crystal & space group & theory & result \\
\hline
barium borate & Pbcn & r²SCAN & αe 2.91; polaron binding energy for electrons 160 meV; electron effective mass including polaronic renormalisation 1.0 m0; Fröhlich coupling constant α for holes 8.77; ⟨ħω_LO⟩ 52 meV \\
hardystonite (Ca2ZnSi2O7) & - & r²SCAN & αe 2.93; polaron binding energy for electrons 164 meV; electron effective mass including polaronic renormalisation 0.88 m0; Fröhlich coupling constant α for holes 8.25; ⟨ħω_LO⟩ 54 meV \\
kalsilite (KAlSiO4) & P63 & r²SCAN & αe 3.17; polaron binding energy for electrons 177 meV; electron effective mass including polaronic renormalisation 0.98 m0; Fröhlich coupling constant α for holes 6.73; ⟨ħω_LO⟩ 53 meV \\
HoP5 & P21/m & r²SCAN & αe 0.216; polaron binding energy for electrons 5.3 meV; electron effective mass including polaronic renormalisation 0.52 m0; Fröhlich coupling constant α for holes 0.238; hole polaron binding energy 5.8 meV; m_pol (holes) 0.68 m0 \\